Computed values

Calculations on CoSc₂TiO₆ in R3 (T = 300 K) with r2SCAN+U yield a lattice contribution to the thermal conductivity along a within one grain of size 100 nm of 5.2 W m⁻¹ K⁻¹, a b-axis κph within one 100 nm crystallite of 5.2 W m⁻¹ K⁻¹ and a κL along c in a single 100 nm grain of 5.1 W m⁻¹ K⁻¹.